DFT results

Compound, Functional, Remark, Result
tetragonal BiOF (001)/rhombohedral Al2O3 (11-23), r²SCAN+rVV10, -, separation work 1.25 J m-2; shortest interfacial contact distance 1.75 Å; interface dipole (ID) -0.604 eV
cubic Ag (111)/cubic CaF2 (111), r²SCAN+rVV10, this method failed a lab check: work of separation, separation work 0.41 J m-2
tetragonal Ba2HfS4 (001)/cubic K2Te (111), r²SCAN+rVV10, -, separation work 0.39 J m-2; shortest interfacial contact distance 2.97 Å; interface dipole (ID) 0.98 eV
orthorhombic CaCl2 (010)/cubic ZrCoBi (100), r²SCAN+rVV10, -, separation work 0.65 J m-2; shortest interfacial contact distance 2.28 Å; interface dipole (ID) 0.70 eV
Ir (111) deposited on Al2O3 (100) (β-gallia structure), r²SCAN+rVV10, this method failed a lab check: a work of adhesion's change between two substrates, ideal work of separation (W_sep) 0.700 J m-2; work of adhesion W_ad (at most 2γ_metal) 0.703 J m-2; contact angle (CA) 139 degrees
Fm-3m LiI(110) on I-42d CuAlTe2(110), r²SCAN+rVV10, -, separation work 0.58 J m-2; shortest interfacial contact distance 2.69 Å; interface dipole (ID) -0.85 eV
cubic CdTe (110)/cubic Si (110), r²SCAN+rVV10, -, separation work 1.30 J m-2; shortest interfacial contact distance 2.48 Å; interface dipole (ID) -0.691 eV
rhombohedral BiAlO3 (11-20)/orthorhombic YAlO3 (001), r²SCAN+rVV10, -, separation work 3.52 J m-2; shortest interfacial contact distance 1.88 Å; interface dipole (ID) 0.401 eV
cubic Bi2Ir2O7 (111)/rhombohedral YOF (0001), r²SCAN+rVV10, this method failed a lab check: work of separation, separation work 1.22 J m-2
cubic KMgH3 (100)/cubic MgIn2S4 (100), r²SCAN+rVV10, -, separation work 1.35 J m-2; shortest interfacial contact distance 1.79 Å; interface dipole (ID) -2.87 eV
hexagonal CuScO2 (11-22)/tetragonal CuInS2 (101), r²SCAN+rVV10, -, separation work 1.43 J m-2; shortest interfacial contact distance 2.06 Å; interface dipole (ID) -0.903 eV
R-3c AlF3(01-12) on Fm-3m HoN(100), r²SCAN+rVV10, -, separation work 0.53 J m-2; shortest interfacial contact distance 2.38 Å; interface dipole (ID) 0.18 eV